Pd4CuAgSn2 in P4/nmm by DFT-PBEsol => index of refraction at 193 nm 1.797, extinction coefficient k at 193 nm 1.866